DFT results

- AlSb (P4_2/mnm, tetragonal), at 600 K: r2SCAN+rVV10 lattice thermal conductivity (a) 6.2 W/(m K), lattice thermal conductivity (b) 6.2 W/(m K), lattice thermal conductivity (c) 9.3 W/(m K)
- HfZrSi2O8 (I-4m2, tetragonal), at 600 K: r2SCAN lattice thermal conductivity 8.2 W/(m K), isotopically pure lattice thermal conductivity 8.3 W/(m K), lattice thermal conductivity in 100 nm grains 6.0 W/(m K), lattice thermal diffusivity 2.5 mm²/s, isochoric heat capacity 3.34 MJ/(m³ K), heat capacity weighted anharmonic linewidth percent of frequency 2.1